Computed values

Task: estimate the GFN1-xTB (tight binding) result for Ge₃Si in Cm, #8.
Answer: cell volume 568.6 Å³ and number of formula units Z 6

Task: estimate the r²SCAN result for Y₃Ni₄Si₄ in Immm, #71.
Answer: cell volume (22 atoms) 349.5 Å³

Q: What does HSEsol give for TaRuRh₂ in Cmcm, #63?
A: The cell volume is 223.6 Å³ and the number of atoms in the cell is 16.

Task: estimate the r²SCAN result for Er₄ReHO₃(C₂O₄)₂(HPO₃)₃·8H₂O in P1, #1.
Answer: cell volume (Z = 1) 620.4 Å³

Q: What does r2SCAN0 give for Ba₂B₆O₉(OH)₄ in P2₁, #4?
A: The cell volume is 490.0 Å³, the number of formula units Z is 2 and the volume per atom is 9.800 Å³.

Task: estimate the HISS+SOC result for ZrOTe in P4/nmm, #129.
Answer: cell volume 121.9 Å³ and number of formula units Z 2

Q: What does LDA give for zinc-blende GaSb in F-43m?
A: The cell volume is 222.2 Å³ and the number of atoms in the cell is 8.

Task: estimate the r2SCAN+rVV10 result for Cs₃La₂NpS₆ in C2/m, #12.
Answer: cell volume 760.8 Å³, number of atoms in the cell 24 and volume per atom 31.70 Å³

Task: estimate the WC result for GaAlN₂ in R3̄m, #166.
Answer: cell volume (hexagonal axes) 107.7 Å³ and number of formula units Z 3

Q: What does HSE06 give for In6TeO12 in R-3?
A: The cell volume (hexagonal axes) is 698.8 Å³ and the number of atoms in the cell is 57.

Q: What does r²SCAN give for Ba2Cu2AsSbF2 in P4mm?
A: The cell volume is 175.1 Å³, the number of formula units Z is 1 and the volume per atom is 21.89 Å³.

Task: estimate the PBEsol result for RhSi2 in Fm-3m.
Answer: cell volume (12 atoms) 179.1 Å³

Task: estimate the r2SCAN+rVV10 result for tungsten dioxide (WO₂) in P2₁/m, #11.
Answer: cell volume 70.56 Å³, number of formula units Z 2 and volume per atom 11.76 Å³

Task: estimate the r2SCAN+rVV10 result for InSCl in P2₁/m, #11.
Answer: cell volume 147.2 Å³, number of atoms in the cell 6 and volume per atom 24.53 Å³

Q: What does PBEsol give for Bi₂₄V₂O₄₁ in P222, #16?
A: The cell volume (Z = 1) is 1064 Å³ and the volume per atom is 15.88 Å³.

Q: What does rev-vdW-DF2 give for SBr in Aea2, #41?
A: The cell volume (16 atoms) is 446.8 Å³.

Q: What does PET-OMat-S (machine-learned potential) give for Cr₃Mo₃Ge₂ in R32, #155?
A: The cell volume (hexagonal axes) is 328.1 Å³ and the number of formula units Z is 3.

Q: What does r2SCAN+U give for LiCe₂Cl₆ in P2₁/c, #14?
A: The cell volume (Z = 2) is 443.5 Å³.

Task: estimate the r²SCAN result for MnScN₂ in P4̄b2, #117.
Answer: cell volume 335.0 Å³, number of formula units Z 8 and volume per atom 10.47 Å³

Task: estimate the r²SCAN result for Na₂Ba₂Sr₅Si₁₆ in P1, #1.
Answer: cell volume 662.2 Å³, number of formula units Z 1 and volume per atom 26.49 Å³

Task: estimate the PET-MAD-S 1.6 (machine-learned potential) result for Ag₂PbGeS₄ in Fmm2, #42.
Answer: cell volume 771.8 Å³ and number of atoms in the cell 32

Q: What does r²SCAN give for Cs₄KH₅ in R3̄m, #166?
A: The cell volume (hexagonal axes) is 910.6 Å³ and the number of formula units Z is 3.

Task: estimate the r²SCAN result for LiZrRhPb in F4̄3m, #216.
Answer: cell volume 277.8 Å³ and number of formula units Z 4

Q: What does r2SCANh give for PbGa2O4 in Ama2?
A: The cell volume (Z = 4) is 421.7 Å³.

Q: What does PBEsol give for Ti₂PbSnO₆ in R3̄, #148?
A: The cell volume (hexagonal axes, 30 atoms) is 459.0 Å³ and the volume per atom is 15.30 Å³.

Q: What does SevenNet-l3i5 (machine-learned potential) give for niobium pentoxide (Nb₂O₅) in Pbam, #55?
A: The cell volume is 260.8 Å³ and the number of atoms in the cell is 14.

Q: What does SevenNet-0 (machine-learned potential) give for Ba₃CaRu₄O₁₂ in Amm2, #38?
A: The cell volume is 525.0 Å³, the number of atoms in the cell is 40 and the volume per atom is 13.12 Å³.

Q: What does HSEsol give for TiPtSi₂ in Cmcm, #63?
A: The cell volume is 238.4 Å³ and the number of atoms in the cell is 16.

Q: What does r²SCAN give for Pd₇PtAu₄ in P1̄, #2?
A: The cell volume is 190.1 Å³ and the number of atoms in the cell is 12.

Q: What does PBEsol give for lanthanum scandate (LaScO₃) in R3̄c, #167?
A: The cell volume (hexagonal axes) is 392.2 Å³ and the number of formula units Z is 6.

Task: estimate the HSE06 result for Cs₃(NO₂)₂(N₃) in Imm2, #44.
Answer: cell volume 635.5 Å³ and number of formula units Z 2

Task: estimate the r2SCAN+rVV10 result for galenobismutite (PbBi₂S₄).
Answer: cell volume 700.3 Å³, number of atoms in the cell 28 and volume per atom 25.01 Å³